Calculated properties

At the r²SCAN level, cubic copper(III) fluoride (CuF3) (space group Im-3, cubic) shows an energy of formation of -1.65 eV per atom. At the r²SCAN level, NiAuAs4 (space group P21/c) shows an elastic constant (C46) of 0.8 GPa. At the r²SCAN level, tetragonal calcium borohydride (Ca(BH4)2) (space group P4_2/m, tetragonal) shows a mean electron mass of 1.10 electron masses. At the r²SCAN level, tetragonal Fe2Cu3 (space group I4/mmm, tetragonal) shows a net moment of 1.16 μB per atom.